Calculated properties

Hf$_3$CoIrCuAl$_3$ (space group No. 174) by r2SCAN => sizes of spin moments (with spin-orbit coupling, Co) 0.91 μB, sizes of spin moments (with spin-orbit coupling, Ir) 0.19 μB, net spin moment (with spin-orbit coupling) 0.37 μB per formula unit
Cr (110) deposited on rock salt-type KCl (001) by r2SCAN+rVV10 => spacing 2.43 Å
Bi on Ga2AsP(110) by r2SCAN => interface energy 0.64 J/m²
BaHfPt (space group No. 129) by r2SCAN => resistivity times mean free path along worst axis 19.3 ×10⁻¹⁶ Ω m²
Ca$_2$MoO$_5$ (space group No. 5) by r2SCAN => spontaneous polarisation 38.4 μC/cm², switching barrier upper bound 55.3 meV/atom, polar well depth upper bound 55.3 meV/atom, ideal switching field upper bound 26.1 MV/cm, non-polar reference's energy above the crystal 55.3 meV/atom
ZrAu$_4$ (space group No. 62) by r2SCAN => states at the Fermi level per eV per atom of its element (Zr 4d) 0.81, states at the Fermi level per eV per atom of its element (Au 5d) 0.071
In$_6$GaAlN$_8$ (space group No. 156), +2.4% biaxial strain in the (0001) plane, other dimensions held by HSE06@PBE => computed band gap 1.05 eV
CaMg$_2$Ag$_3$ (space group No. 123) by HSE06 => lowest optical phonon at the zone centre (negative if imaginary) 66.64 cm⁻¹
AgMnTe$_2$ (space group No. 72) by r2SCAN+rVV10 => field gradient Vzz (Ag) 1.62 ×10²¹ V/m², field gradient's asymmetry (Ag) 0.76, field gradient Vzz (Mn) 0.72 ×10²¹ V/m², field gradient's asymmetry (Mn) 0.17, quadrupole coupling size (Mn) 5.72 MHz, highest NQR line (Mn) 1.71 MHz
AsSe$_2$ (space group No. 12) by r2SCAN+rVV10 => energy of formation -0.07 eV/atom
NaGaSi2O6 (space group C2/c) by r2SCAN => rms displacement at 298 K (Si, a) 0.058 Å, rms displacement at 298 K (Si, b) 0.063 Å, rms displacement at 298 K (Si, c) 0.059 Å, rms displacement at 298 K (O, a) 0.075 Å, rms displacement at 298 K (O, b) 0.080 Å, rms displacement at 298 K (O, c) 0.076 Å
wurtz-stannite Li$_2$CdGeO$_4$, mobile holes (h⁺) by r2SCAN+SOC => Seebeck coefficient at 600 K (doping 1e+18 per cm³) 824 μV/K, Seebeck coefficient at 600 K (doping 1e+19 per cm³) 626 μV/K, Seebeck coefficient at 600 K (doping 1e+20 per cm³) 428 μV/K, Seebeck coefficient at 600 K (doping 1e+21 per cm³) 233 μV/K
CuNiTe$_2$ (space group No. 115) by r2SCAN+rVV10 => bulk modulus 40 GPa
RbAu$_3$Se$_2$ (space group No. 164) by r2SCAN+rVV10 => gap slope with pressure -154 meV/GPa, computed gap slope with log volume 3.14 eV, computed least direct gap slope with log volume 1.18 eV, hydrostatic bulk modulus 20.4 GPa
RbHgPuS$_3$ (space group No. 63) by r2SCAN+rVV10 => energy above hull 14 meV/atom, cohesive energy 3.79 eV/atom, density 6.34 g/cm³, formation energy with spin-orbit coupling -1.368 eV/atom
La$_2$Pd$_2$Ga (space group No. 71) by r2SCAN => plasma frequency 3.77 eV, rms Fermi velocity 4.36 ×10⁵ m/s, resistivity times mean free path 15.8 ×10⁻¹⁶ Ω m², lowest plasma frequency 3.61 eV, highest plasma frequency 3.90 eV, resistivity times mean free path along best axis 14.8 ×10⁻¹⁶ Ω m²